Compound	Space group	System	Theory	Result
NbMnNi	Amm2	-	DFT (r2SCAN)	magnetic polarization J 0.32 T; spin polarization ratio at the Fermi level 8 %
GaAl3P2Sb2	#160	+3.6% shear strain between [11-20] and [1-100]	DFT (r2SCAN)	nearest-neighbor distance averaged over all atoms 2.459 Å; minimum distance from P to its nearest neighbors 2.368 Å; d_max from P to its first coordination shell 2.507 Å
CsLiO	P4/nmm	-	DFT (PBEsol)	lowest optical phonon frequency at Γ (imaginary shown as negative) 38.86 1/cm; κph(300 K) perpendicular to the c axis 5.666 W/(m·K); one-third of the trace of the high-frequency dielectric tensor 4.568; isotropically averaged refractive index n(λ → ∞) 2.137
ZrHf2CuN	#123	-	HSEsol+SOC	lowest optical phonon frequency at Γ (imaginary shown as negative) 94.36 1/cm
Sc7S	#63	-	DFT (r2SCAN)	d(log moment)/d(log volume) 0.97; modulus of hydrostatic compression 64.4 GPa
Ag2SiS3	#14	-	DFT (r2SCAN)	electric field gradient Vzz at Si -2.66 ×10²¹ V/m²; asymmetry parameter of the electric field gradient at Si 0.84
Cu2MnSn	Fm-3m	spins parallel	TM	calculated bandgap energy 0.00 eV
diamond-cubic Ge	Fd-3m	C on Ge's site next to S on Ge's site	hybrid DFT (HSE06)	(+/0) CTL above the VBM 0.26 eV; (+/0) CTL below the CBM 0.48 eV